Computed values

Calculations on Pd2OF2 (I41/amd) with HSE06 yield a theoretical E_gap of 2.9 eV.
With r²SCAN, we obtain for alabandite (MnS) a max. phonon frequency of 320 1/cm, a highest zone-centre LO frequency of 320 1/cm, an average phonon wavenumber of 174 1/cm, a TD derived from the average phonon frequency of 335 K, a maximum phonon gap of 0 1/cm and a zero-point vibrational energy of 32.4 meV atom⁻¹. In the lab, it shows a Debye temperature of 299 K (diffraction, divalent-ion scattering factors, X-ray Debye-Waller factors).
Calculations on v(La) in LaBiO4 (C2/c) with r²SCAN with HSE06 band edges (remark: further charges may be stable) yield a number of unpaired electrons in the +3 charge state of 0.00, a number of unpaired electrons in the +1 charge state of 2, a number of unpaired electrons in the -1 charge state of 0.00 and a number of unpaired electrons in the -3 charge state of 0.00.
With r²SCAN, we obtain for BaIn2Al (Cmcm) a D(EF) of 0.32 per eV per atom.
Calculations on Y3ScAl4O12 (Pm) with GGA-PBEsol yield a cell volume per atom of 10 Å³ per atom.
Calculations on amorphous TiO2–Al2O3–Nb2O5–ZrO2 (65.4 mol% TiO2, 16.7 mol% Al2O3, 11.5 mol% Nb2O5, 6.4 mol% ZrO2) with r²SCAN+rVV10 (remark: a learned potential made the glass) yield a mass per unit volume of 4.034 g/cc, an elastic modulus (E) of 129.615 GPa, an average cation coordination of 5.500, a mean bond length of 1.937 Å and an energy of formation ΔEf of -3.201 eV atom⁻¹.
Calculations on holes in the valence band of SrHf(AsO4)2 (C2/m) with r²SCAN + spin-orbit coupling yield a maximum S²σ/τ at 300 K of 14 ×10¹⁰ W/(m K² s), a maximum S²σ/τ at 600 K of 21 ×10¹⁰ W/(m K² s) and a maximum S²σ/τ at 900 K of 24 ×10¹⁰ W/(m K² s).
With r²SCAN+D3(BJ), we obtain for La4TeSe3At4 (Cm) a cell volume per atom of 40 Å³ per atom.